{"formula": "YSc2Ag4Si4", "sg": "Immm, No. 71", "xc": "r2SCAN", "unit cell volume [Å³]": 395.8, "number of formula units Z": 2}
{"formula": "Ni3CdTlS2", "sg": "R-3m, No. 166", "xc": "PBEsol", "cell volume V (hexagonal axes, Z = 3) [Å³]": 337.5}
{"formula": "MgLaZnIn2", "sg": "I4mm", "xc": "vdW-DF3-opt1", "conventional cell volume [Å³]": 236.8, "number of formula units Z": 2, "volume per atom [Å³]": 23.68}
{"formula": "Ca3MgC6", "sg": "Pm, No. 6", "xc": "HSE06", "conventional cell volume (10 atoms) [Å³]": 158.4}
{"formula": "Ca2AlNS2", "sg": "Cmc2_1, No. 36", "xc": "HSE06", "volume of the unit cell [Å³]": 510.7, "number of formula units Z": 4}
{"formula": "CsErO2", "sg": "R-3m", "xc": "PBEsol", "cell volume V (hexagonal axes, Z = 3) [Å³]": 212.6}
{"formula": "BaSrTe2", "sg": "P4/mmm, No. 123", "xc": "PBEsol", "cell volume V [Å³]": 156.8, "number of formula units Z": 1, "volume per atom [Å³]": 39.20}
{"formula": "ZrTi6Sn4", "sg": "R-3m, No. 166", "xc": "r2SCAN", "unit-cell volume (hexagonal axes, 33 atoms) [Å³]": 643.5}